DFT results

| Crystal | Space group | Functional | Magnetic moment [μ_B/atom] |
|---|---|---|---|
| La2AgAu | Fm-3m | GGA-PBE | 0.00 |